Compound & Space group & Theory & Result \\
\hline
Al1 Ga1 In2 N4 & I-4 & vdW-DF3-opt1 & conventional cell volume (16 atoms) 208.9 Å³ \\
NaHoS2 & R-3m & r²SCAN & cell volume V (hexagonal axes) 267.1 Å³; number of formula units Z 3 \\